Formula	Method	Barrier height for holes going from the film to the substrate [eV]	Barrier height for electrons going from the substrate to the film [eV]
BaCu₂O₂ (112) [I4₁/amd] on La₄O₄Se₃ (100) [Amm2]	r²SCAN+rVV10 with HSE06 band edges	0.149	0.504